Calculated properties

## amorphous Si40N40O20, substitutional lanthanum on the silicon site (La_Si), averaged across sites, EF - E_VBM = 0 eV, reservoirs: dhcp La metal and elemental Si
r2SCAN results
remark: the same calculation in HSE06 failed its lab check in oxides; a learned potential made the glass
E_f (q = 0): 0.80 eV
E_f (q = -1): 1.18 eV

## amorphous O62.5Al25Hf12.5, substitutional cobalt on the hafnium site (Co_Hf), Δμ_Co = 0 (fcc), Δμ_Hf = 0 (hcp), EF − E_VBM = 0, site average
r2SCAN results
remark: the same calculation in HSE06 failed its lab check; a learned potential made the glass
E_f (q = +1): 9.16 eV
E_f (q = 0): 9.53 eV
E_f (q = -1): 10.22 eV
E_f (q = -2): 12.23 eV
E_f (q = -3): 16.65 eV